Simulation summary

At the MACE-MPA-0 (machine-learned potential) level, Rh3ReAs4 (space group Pm) shows a unit cell volume of 127.9 Å³, a number of atoms in the cell of 8 and a volume per atom of 15.99 Å³. At the SOGGA11 level, IrPtSi (space group P4/nmm) shows a unit cell volume of 90.60 Å³, a number of formula units Z of 2 and a volume per atom of 15.10 Å³. According to HSE06, Ca5Se4Te (space group I4/m, No. 87) has a unit cell volume of 550.5 Å³ and a number of formula units Z of 2. According to r2SCAN+rVV10, calomel (mercury(I) chloride) has a unit cell volume of 214.3 Å³ and a number of atoms in the cell of 8. According to HSE06, Rb2MgSnTe4 (space group I-42m, No. 121) has a unit cell volume (Z = 2) of 597.2 Å³. At the HSE06 level, La3CuO2S3 (space group Pnma, No. 62) shows a unit cell volume of 693.4 Å³ and a number of formula units Z of 4. According to r²SCAN, BiWSbO6 (space group C2, No. 5) has a unit cell volume (36 atoms) of 508.7 Å³. At the r2SCAN+rVV10 level, Hf2Al (space group I4/mcm) shows a unit cell volume of 240.8 Å³, a number of atoms in the cell of 12 and a volume per atom of 20.07 Å³. According to PBE, BaCaF4 (space group R-3m, No. 166) has a unit cell volume (hexagonal axes) of 315.4 Å³, a number of atoms in the cell of 18 and a volume per atom of 17.52 Å³. At the SevenNet-0+D3(BJ) (machine-learned potential) level, KNa4AgSb2 (space group R-3m, No. 166) shows a unit cell volume (hexagonal axes, Z = 3) of 659.5 Å³. According to PET-MAD-S 1.6 (machine-learned potential), SnCN2H5Br3 (space group Amm2, No. 38) (remark: doubtful: it relaxed to a cell whose proportions differ from the given one's by over 8%) has a unit cell volume of 437.9 Å³ and a number of atoms in the cell of 24. At the rVV10 level, Hf2NbSe6 (space group R-3, No. 148) shows a unit cell volume (hexagonal axes, 27 atoms) of 663.7 Å³. According to PBE+D3(BJ), NbW2MoS8 (space group P3m1) has a unit cell volume of 211.4 Å³, a number of formula units Z of 1 and a volume per atom of 17.62 Å³. At the r²SCAN level, wurtzite AlN (space group P63mc) shows a unit cell volume (4 atoms) of 41.60 Å³. According to r²SCAN, ReFeAl4 (space group Cmmm) has a unit cell volume of 164.6 Å³ and a number of atoms in the cell of 12. According to MACE-MPA-0+D3(BJ) (machine-learned potential), Bi2S2Te (space group R-3m, No. 166) has a unit cell volume (hexagonal axes, Z = 3) of 428.7 Å³. At the PBEsol level, Zr3TiMoC4 (space group Cm, No. 8) shows a unit cell volume (18 atoms) of 230.0 Å³ and a volume per atom of 12.78 Å³. At the PBEsol level, beta-Ag2Te (space group P21/c) shows a unit cell volume of 265.4 Å³ and a number of atoms in the cell of 12. According to r²SCAN, Ca12Be17O29 (space group F-43m) has a unit cell volume (232 atoms) of 2724 Å³. At the PBE level, In5AlAs6 (space group Cm) shows a unit cell volume (Z = 2) of 683.8 Å³. At the r²SCAN level, SrSc2O2 (space group R-3m) shows a unit cell volume (hexagonal axes) of 237.9 Å³ and a number of atoms in the cell of 15. According to PBEsol, MgTi2B6 (space group C2/m, No. 12) has a unit cell volume (Z = 4) of 312.8 Å³. At the BEEF-vdW level, GeTiS2Te2 (space group P-3m1, No. 164) shows a unit cell volume of 148.5 Å³, a number of formula units Z of 1 and a volume per atom of 24.75 Å³. At the r²SCAN level, Pd3Cu13 (space group Amm2) shows a unit cell volume (32 atoms) of 389.4 Å³. At the MACE-MPA-0 (machine-learned potential) level, TiSi3NbC5 (space group P3m1) shows a unit cell volume (10 atoms) of 117.7 Å³ and a volume per atom of 11.77 Å³. According to r²SCAN, In5AlP6 (space group C2/m, No. 12) (remark: doubtful: this method may have relaxed the cell to another structure than the given one) has a unit cell volume (Z = 2) of 493.6 Å³. At the SG4 level, Ni2In3 (space group P-3m1, No. 164) shows a unit cell volume of 86.75 Å³ and a number of atoms in the cell of 5. At the MACE-MPA-0 (machine-learned potential) level, Sn2PbSi (space group I-42d, No. 122) shows a unit cell volume of 523.2 Å³, a number of atoms in the cell of 16 and a volume per atom of 32.70 Å³. At the HSE06 level, KCuC2 (space group P4/mmm, No. 123) shows a unit cell volume of 92.55 Å³, a number of atoms in the cell of 4 and a volume per atom of 23.14 Å³. At the SevenNet-0 (machine-learned potential) level, W2GaC (space group R-3m, No. 166) (remark: doubtful: it relaxed to a cell whose proportions differ from the given one's by over 8%) shows a unit cell volume (hexagonal axes, 12 atoms) of 160.5 Å³ and a volume per atom of 13.37 Å³. According to r²SCAN, SiTeS (space group C2/m, No. 12) has a unit cell volume of 399.8 Å³ and a number of atoms in the cell of 12. According to r2SCAN+rVV10, Sc2TiZn (space group P4/mmm, No. 123) has a unit cell volume (4 atoms) of 77.80 Å³.